Computed values

AcSI (No. 166) by r²SCAN+rVV10 shifted to the HSE06 gap => no(589 nm) 2.20, refractive index at 589 nm for light polarized along c 2.15
barium copper zinc arsenide Ba₃Cu₂Zn₂As₄ (No. 164) by r²SCAN+rVV10 => density of electronic states at εF 0.027 per eV per atom
PdAsS (P213) by r²SCAN+DMFT at 600 K with a fixed double counting => magnetic-ion contribution to the states at the poorer edge of the DMFT gap (0 if there is no gap or a wide band sets it) 0.00 %
ordered CuAlSe₁.₅S₀.₅ (No. 5), sulfur antisite on the selenium site (SSe), 4c site at fractional coordinates (0.25, 0.73, 0.75), growth optimized for forming this defect by r²SCAN with HSE06 band edges => formation energy with the Fermi level at midgap 0.06 eV
theta-aluminum(III) oxide, hole self-trapping by r2SCAN => polaron self-trapping energy 0.68 eV, level position above the VBM 2.07 eV, energy cost of the lattice distortion 1.39 eV
Fe4Co8AlSi3 (R-3m) by r2SCAN => density of electronic states at εF 0.15 per eV per atom
barium copper oxide Ba₁₀Cu₅O₁₇ (No. 2) by r2SCAN => elastic stiffness C24 9.1 GPa, elastic stiffness C25 4.6 GPa, elastic stiffness C26 1.7 GPa, elastic stiffness C34 6.7 GPa, elastic stiffness C35 -0.3 GPa, elastic stiffness C36 -5.1 GPa
MgAl₂Te₃Se (No. 1) by r²SCAN+rVV10 => ΔE_hull 10 meV per atom, atomisation energy per atom 3.58 eV per atom, density ρ 4.21 g/cm^3, formation energy with SOC -0.786 eV per atom